{"compound": "tantalum tungsten sulfide (TaWS4)", "space_group": "Cmm2, #35", "method": "r2SCAN+rVV10", "width of hyperbolic range [eV]": 0.41, "mean interband ε2 from 800 to 2500 nm": 6.4}
{"compound": "intermetallic CaPd4Zn2In", "space_group": "R-3m, #166", "method": "DFT-r2SCAN", "width of hyperbolic range [eV]": 0.00, "mean interband ε2 from 800 to 2500 nm": 19}
{"compound": "Ir4Ca2GeAs3", "space_group": "P-4m2, #115", "method": "DFT-r2SCAN", "width of hyperbolic range [eV]": 0.00, "mean interband ε2 from 800 to 2500 nm": 36}
{"compound": "intermetallic ScMgSn2", "space_group": "I4/mmm, #139", "method": "DFT-r2SCAN", "width of hyperbolic range [eV]": 0.00, "mean interband ε2 from 800 to 2500 nm": 39}